First-principles data

Crystal; Space group; Functional; Result
Ca10(AsO4)6S; P-3; r2SCAN shifted to the HSE06 gap; "refractive index at long wavelengths 1.78; electronic permittivity 3.16; refractive index at 589 nm 1.80; birefringence at long wavelengths 0.003; birefringence at 589 nm 0.003; Abbe number 44"
Eu2(CN2)Cl2; C2/m; r2SCAN shifted to the HSE06 gap; "refractive index at long wavelengths 1.89; electronic permittivity 3.58; refractive index at 589 nm 1.96; birefringence at long wavelengths 0.212; birefringence at 589 nm 0.226; Abbe number 14"
C19H15BrN2O; P-1; r2SCAN+rVV10 shifted to the HSE06 gap; "refractive index at long wavelengths 1.90; electronic permittivity 3.62; refractive index at 589 nm 2.05; birefringence at long wavelengths 0.437; birefringence at 589 nm 0.681; onset of direct absorption at 1 per μm 2.57 eV"
K2Cu2TeO6; C2/m; r2SCAN shifted to the HSE06 gap; "refractive index at long wavelengths 1.81; electronic permittivity 3.29; refractive index at 589 nm 1.86; birefringence at long wavelengths 0.251; birefringence at 589 nm 0.304; Abbe number 23"